Simulation summary

Crystal	Symmetry	Theory	Minimum direct CB1–CB2 splitting near the CBM (HSE06, up to 5 eV) [eV]
MgZnS2	Pna21	HSE06 hybrid DFT	0.98